First-principles data

When ZnMg5O6 (space group C2/m) is calculated with GGA-PBE, the unit cell volume is 232.9 Å³ and the number of formula units Z is 2. When In3GaScAlN6 (space group Cm) is calculated with AM05, the cell volume V is 332.8 Å³ and the number of formula units Z is 2. We ran HSEsol on lithium aluminum disulfide (space group Pmc21) and found that its conventional cell volume is 154.6 Å³ and its number of formula units Z is 2. When Ti6C3S2 (space group C2/m) is calculated with HSE, the conventional cell volume (22 atoms) is 284.8 Å³. We ran optB88-vdW on Al3Ga3P2As4 (space group Cm) and found that its unit cell volume (Z = 2) is 547.2 Å³. When PbAcInCl6 (space group P42nm) is calculated with r2SCAN+rVV10, the unit cell volume is 642.8 Å³, the number of atoms in the cell is 18 and the volume per atom is 35.71 Å³. We ran r²SCAN on HfY2P3 (space group I4/mmm) and found that its unit cell volume (Z = 2) is 251.3 Å³. We ran r2SCAN+rVV10 on Bi2Pb2Ca3O12 (space group P1) and found that its conventional cell volume is 264.1 Å³, its number of formula units Z is 1 and its volume per atom is 13.90 Å³.